When Tl3GaBr6 (Cmc21) is calculated with r2SCAN+rVV10, the cell volume (Z = 4) is 1461 Å³ and the volume per atom is 36.53 Å³.

We ran r2SCAN+rVV10 on SnCdTl2Se4 (I-42m) and found that its cell volume (16 atoms) is 445.6 Å³.

When La3LuZr4O14 (R-3m) is calculated with GGA-PBEsol, the conventional cell volume (hexagonal axes) is 904.8 Å³, the number of atoms in the cell is 66 and the volume per atom is 13.71 Å³.

We ran GGA-PBE on fluorite-type SnO2 (Fm-3m) and found that its unit cell volume is 136.1 Å³ and its number of atoms in the cell is 12.

When Tl3Au3Ba (Pmmn) is calculated with r²SCAN, the unit cell volume (14 atoms) is 371.0 Å³.

We ran HSE on Nb4CaNa2O8 (P-62m) and found that its unit-cell volume (45 atoms) is 521.5 Å³ and its volume per atom is 11.59 Å³.

When Nb2CS2 (Cmmm) is calculated with r²SCAN, the unit cell volume (Z = 2) is 178.9 Å³ and the volume per atom is 17.89 Å³.

When BaPbF6 (barium hexafluoroplumbate) (R-3m) is calculated with r²SCAN, the volume of the conventional unit cell (hexagonal axes, Z = 3) is 380.5 Å³.

When AlCoPtTa (P4mm) is calculated with GGA-PBEsol, the unit cell volume (4 atoms) is 54.69 Å³.

When Ga2In2Mg (P4/mbm) is calculated with GGA-PBEsol, the volume of the unit cell is 217.6 Å³ and the number of formula units Z is 2.

When In2Ni6C (Fm-3m) is calculated with PET-OMat-S (machine-learned potential), the cell volume V is 436.1 Å³, the number of formula units Z is 4 and the volume per atom is 12.12 Å³.

We ran r2SCAN+U on BaNiO2 (P6/mmm) and found that its unit cell volume is 372.7 Å³ and its number of atoms in the cell is 24.

We ran GGA-PBEsol on Sn2TlAgP4 (C2) and found that its unit cell volume (16 atoms) is 398.9 Å³ and its volume per atom is 24.93 Å³.

When Nb (niobium metal) (Im-3m) is calculated with EAM (force field), the conventional cell volume is 36.20 Å³, the number of atoms in the cell is 2 and the volume per atom is 18.10 Å³.

We ran GGA-PBE on orthorhombic NiPrO3 and found that its unit cell volume is 229.2 Å³, its number of formula units Z is 4 and its volume per atom is 11.46 Å³.

We ran r2SCAN+rVV10 on In3Sc2LaN6 (P3m1) and found that its unit cell volume is 155.6 Å³, its number of formula units Z is 1 and its volume per atom is 12.96 Å³.